First-principles data

Crystal, Space group, Functional, Result
orthorhombic TaS2Br, "Cmcm, orthorhombic", r2SCAN+rVV10, unit cell volume (Z = 4) 332.2 Å³
orthorhombic CrIr5, "Amm2, orthorhombic", MACE-MPA-0 (machine-learned potential), unit cell volume 168.4 Å³; number of formula units Z 2
orthorhombic CoCu2Al3, "Fmm2, orthorhombic", PBE, conventional cell volume 330.8 Å³; number of atoms in the cell 24; volume per atom 13.78 Å³
monoclinic SrAuO2, "C2/m, monoclinic", r²SCAN, unit-cell volume (Z = 4) 253.1 Å³
tetragonal Ba2AgPuO6, "I4/m, tetragonal", r2SCAN+U, unit cell volume (20 atoms) 319.0 Å³
triclinic C6H7K2NO9S, "P-1, triclinic", r2SCAN+rVV10, unit cell volume 592.8 Å³; number of atoms in the cell 52
orthorhombic Rb2Pt3PuS6, "Fmmm, orthorhombic", r2SCAN+rVV10, unit cell volume 2329 Å³; number of atoms in the cell 96; volume per atom 24.26 Å³
tetragonal CuMnAs, P4/nmm, MACE-MPA-0 (machine-learned potential), cell volume (Z = 2) 88.06 Å³
tetragonal NbNiSi, "P4/nmm, tetragonal", rMS-RPBEl, unit cell volume (Z = 2) 80.84 Å³
hexagonal RbPb2AsBr2, "P-6m2, hexagonal", PBEsol, volume of the conventional unit cell 194.8 Å³; number of formula units Z 1
Li2CdGeSe4, Pmn21, r²SCAN, unit cell volume (Z = 2) 396.2 Å³; volume per atom 24.76 Å³
tetragonal InNaO, "P4/mmm, tetragonal", PBEsol, cell volume V (Z = 1) 49.74 Å³
L21 Cu2MnAl, -, PBE, volume of the unit cell (16 atoms) 209.1 Å³
orthorhombic La6AgAu3, "Amm2, orthorhombic", r²SCAN, volume of the conventional unit cell (Z = 2) 579.5 Å³
orthorhombic ScNiO3, "Pnma, orthorhombic", PBEsol, unit-cell volume (20 atoms) 187.8 Å³
cubic NbPt3, "Pm-3m, cubic", r2SCAN+D3(BJ)-ATM, volume of the conventional unit cell (4 atoms) 62.35 Å³
rhombohedral Al4P3Bi, "R3m, rhombohedral", r²SCAN, "volume of the conventional unit cell (hexagonal axes, Z = 3) 551.8 Å³"
fluorite-type BaBr2, "Fm-3m, cubic", r²SCAN, unit-cell volume (Z = 4) 460.4 Å³
monoclinic Li2ZnSiO4, "C2/m, monoclinic", PBEsol, conventional cell volume (16 atoms) 133.6 Å³; volume per atom 8.348 Å³
Sb2Te3, P21/m, LDA, conventional cell volume 323.1 Å³; number of formula units Z 2; volume per atom 32.31 Å³
hexagonal NbCuAg, "P6_3/mmc, hexagonal", MACE-MPA-0 (machine-learned potential), unit cell volume 93.77 Å³; number of formula units Z 2
hexagonal ReO3, "P6_322, hexagonal", PBEsol, volume of the unit cell (Z = 2) 90.48 Å³
rhombohedral Fe4GeSi3, "R3, rhombohedral", LDA, unit cell volume (hexagonal axes) 259.4 Å³; number of formula units Z 3; volume per atom 10.81 Å³
CsLuSe2, P63/mmc, PBEsol, volume of the conventional unit cell (8 atoms) 239.4 Å³; volume per atom 29.93 Å³
cubic ZrPdCuIn, "P-43m, cubic", PBEsol, volume of the unit cell (Z = 4) 267.0 Å³
monoclinic Ca3MgO12, "C2, monoclinic", r²SCAN, unit-cell volume (Z = 2) 363.6 Å³
rhombohedral Sc5In3N8, "R-3m, rhombohedral", PET-MAD-S 1.6 (machine-learned potential), unit cell volume (hexagonal axes) 563.9 Å³; number of formula units Z 3; volume per atom 11.75 Å³
rhombohedral Sr3Nb2O8, "R-3m, rhombohedral", PBEsol, unit cell volume (hexagonal axes) 602.6 Å³; number of atoms in the cell 39
orthorhombic TiTaAl4, "Amm2, orthorhombic", HSE12, volume of the conventional unit cell (12 atoms) 188.5 Å³
hexagonal KZnSb, "P-6m2, hexagonal", PBEsol, unit cell volume (Z = 1) 91.21 Å³
LiBi, P4/mmm, r2SCAN+rVV10, unit cell volume 47.16 Å³; number of formula units Z 1
Ni3N, P6322, r2SCAN+rVV10, unit cell volume 76.00 Å³; number of formula units Z 2; volume per atom 9.500 Å³